Fm-3m ZrO2(110) on P21/c TaON(100) was studied in r²SCAN+rVV10 with HSE06 band edges, where its valence band offset ΔEv (positive if lower in TaON) equals -0.07 eV and its conduction band offset ΔEc (positive if lower in TaON) equals 1.85 eV.
Within r²SCAN+rVV10, C38H36 (P-1) is found to have a distance to the convex hull of 170 meV per atom, a cohesive energy (E_coh) of 5.08 eV atom⁻¹ and a crystal density of 1.23 g/cm³.
Hg8Cd7TaTe8S8 (P1) was studied in r²SCAN+rVV10 (remark: the magnetic order is undecided), where its largest atom-resolved magnetic moment equals 0.85 μB, its saturation magnetization equals 0.00 T, its magnitude of the spin polarization at the Fermi level equals 0.00 % and its E(lowest non-FM order) − E(FM) equals -2 meV per magnetic atom.
Within r²SCAN+rVV10, GePS (Pnna) (T = 600 K) is found to have an a-axis lattice thermal conductivity of 4.8 W m⁻¹ K⁻¹, a lattice thermal conductivity κl in the b direction of 5.5 W m⁻¹ K⁻¹ and a phonon thermal conductivity parallel to c of 0.64 W m⁻¹ K⁻¹.
Rb2Mg3ScF12 (R-3m) was studied in r²SCAN, where its η of the EFG at Sc equals 0.00, its modulus of the scandium nuclear quadrupole coupling e²Qq/h equals 7.34 MHz and its max. NQR freq. (Sc) equals 1.57 MHz.
AgCo2S4 (Fd-3m) was studied in r²SCAN, where its ΔHf equals -0.4 eV atom⁻¹.
Within r²SCAN, MnAl5 (P-62m) is found to have an imaginary part of the dielectric constant due to interband transitions at 0.5 eV of 84, an imaginary part of the dielectric constant due to interband transitions at 0.75 eV of 62, an imaginary part of the dielectric constant due to interband transitions at 1 eV of 70, an imaginary part of the dielectric constant due to interband transitions at 1.25 eV of 69, an imaginary part of the dielectric constant due to interband transitions at 1.5 eV of 77 and an imaginary part of the dielectric constant due to interband transitions at 2 eV of 46.
Within optPBE-vdW, RhCuAl2 (P4/mmm) is found to have a N(E) within ~0.2 eV of EF of 0.368 states/eV per atom and a ⟨vF⟩ of 7.001 10⁵ m/s.
Within r²SCAN, Ti6GaP2 (P-62m) is found to have an imaginary part of the dielectric constant due to interband transitions at 0.5 eV of 43, an imaginary part of the dielectric constant due to interband transitions at 0.75 eV of 38, an imaginary part of the dielectric constant due to interband transitions at 1 eV of 37, an imaginary part of the dielectric constant due to interband transitions at 1.25 eV of 41, an imaginary part of the dielectric constant due to interband transitions at 1.5 eV of 35 and an imaginary part of the dielectric constant due to interband transitions at 2 eV of 22.
Within r²SCAN+rVV10, the interface between Re(0001) and WO3(010) is found to have an interfacial spacing d of 1.14 Å.
LuInI6 (C2) was studied in r²SCAN+rVV10, where its distance to the convex hull equals 12 meV per atom, its cohesive energy (E_coh) equals 3.06 eV atom⁻¹, its crystal density equals 5.43 g/cm³ and its formation enthalpy with spin-orbit coupling equals -1.051 eV atom⁻¹.
GeSnSTe (P4/mmm) (external pressure of 4 GPa) was studied in LDA, where its mean atomic volume equals 24 Å³ per atom.
Within r²SCAN+rVV10 with HSE06 band edges, Ni(Sn) in BaZnSnS4 (Fdd2) (crystallographic site 16b, atomic coordinates (0.07, 0.38, 0.29)) (remark: further charges may be stable) is found to have a transition level ε(2+/+) measured from the VBM of 0.12 eV, a transition level ε(2+/+) measured down from the CBM of 3.30 eV, a transition level ε(+/0) measured from the VBM of 0.51 eV, a transition level ε(+/0) measured down from the CBM of 2.90 eV, a transition level ε(0/-) measured from the VBM of 1.22 eV and a transition level ε(0/-) measured down from the CBM of 2.20 eV.
Sc2ZrZn5 (I4/mmm) was studied in r²SCAN, where its reflectance dip wavelength equals 440 nm and its reflectance at the dip minimum equals 48 %.
V(SH)S (P21/m) was studied in r²SCAN+rVV10, where its single-layer electron affinity equals 3.81 eV, its net magnetic moment of the monolayer equals 2 μB per formula unit, its layer thickness z_max − z_min from atomic coordinates equals 4.94 Å, its stacking period per layer in the parent crystal equals 6.29 Å and its min. interlayer contact length equals 2.31 Å.
Within r²SCAN+rVV10, LiVPtZn (F-43m) is found to have a theoretical VBM–CBM gap of 0.3 eV.
Within r²SCAN, CuZnSb2 (Amm2) is found to have a spectral width of the indefinite-permittivity range of 2.15 eV and a ⟨ε2^inter⟩ (800–2500 nm) of 17.
Within r²SCAN+U, RbZnPuF6 (Imma) is found to have a nearest-neighbour bond length d(Zn–F) of 2.01 Å, a nearest-neighbour bond length d(Pu–F) of 2.31 Å and a nearest-neighbour bond length d(Rb–F) of 2.98 Å.
Tm(Mg) in Mg3TeO6 (R-3) (defect formation energy minimized over growth conditions) was studied in r²SCAN with HSE06 band edges (remark: further charges may be stable), where its defect formation energy at mid-gap equals 0.42 eV.
Mg4Cd3Se2S5 (I-4m2) was studied in the study of doping limits (r²SCAN, against HSE06's band edges), where its VBM-referenced Fermi energy at the hole-doping limit equals -0.15 eV, its n-type doping limit below the conduction band minimum equals -0.31 eV and its larger of the n-type and p-type doping limits equals -0.15 eV.
InB2AlSb4 (R3m) was studied in GAM, where its N(E) within ~0.2 eV of EF equals 0.118 states/eV per atom.
Mo5Ge3C (P6_3/mcm) was studied in r²SCAN, where its bulk modulus equals 226 GPa.
Within r²SCAN, Zr2IrPd (P2_1/m) is found to have a principal component of the electric field gradient at the palladium site of 6.28 ×10²¹ V/m², a η of the EFG at Pd of 0.25, a modulus of the palladium nuclear quadrupole coupling e²Qq/h of 100 MHz and a max. NQR freq. (Pd) of 29.7 MHz.
Within GGA-PBEsol, a neutral Zn vacancy in CoNiZnGe (F-43m) (32-atom cell) is found to have a N(E) within ~0.4 eV of EF of 0.633 states/eV per atom, a spin polarisation near the Fermi level of -10.64 % and a largest atomic spin magnetic moment of 0.635 μB.